Calculated properties

Compound	Symmetry	System	Method	Result
Ga₅O₇(OH)	P6₃mc	at 300 kelvin	DFT (r2SCAN)	lattice thermal conductivity (kL) 6.7 W/m-K; lattice thermal conductivity κ_pure of isotopically pure material 6.7 W/m-K; lattice contribution to the thermal conductivity with 100 nm grains 4.5 W/m-K; lattice thermal diffusivity (D_lat) 2.2 mm²/s; heat capacity at constant volume (Cv) 3.08 MJ/(m³ K); heat-capacity-weighted anharmonic phonon linewidth as a percentage of frequency 3.0
MoN₂F₅	Immm	-	r2SCAN+U+rVV10	K/μ 1.73; longitudinal acoustic velocity 3.36 km/s; transverse wave speed cT 1.92 km/s; vm 2.14 km/s; characteristic Debye temperature Θ 252 K; lower limit of lattice thermal conductivity 0.63 W/m-K
Pr₂InH₂	I4/mmm	-	DFT (r2SCAN)	formation energy per atom -0.7 eV per atom
Al0.867Rh0.133P	F-43m	random alloy	DFT (r2SCAN)	avg. NN spacing (Al–P) 2.37 Å; avg. NN spacing (Rh–P) 2.28 Å
In₇N₂P₄As	R3m	-	r2SCAN+D3(BJ)-ATM	formation energy per atom -0.1 eV per atom
Tl₂(SeH)I	P2₁/m	-	r2SCAN+rVV10	energy separation between the two highest valence bands 0.23 eV
(0001)-oriented SbSiTe₃ surface	R3̄	-	r2SCAN+rVV10	depth of the conduction band minimum below the vacuum level in semilocal DFT 4.01 eV; surface ionization potential (semilocal DFT) 4.72 eV
C5H9NO2PbS	P21	-	r2SCAN+rVV10 shifted to the HSE06 gap	threshold energy for direct absorption of 1 per micrometer 4.39 eV; theoretical optical absorption onset relative to Eg 0.25 eV; threshold energy for direct absorption of 10 per micrometer 4.41 eV; 589 nm absorption coefficient due to k-conserving transitions 0.00 per μm; ideal solar cell efficiency for a 0.5 μm thick absorber with direct absorption only 0.0 %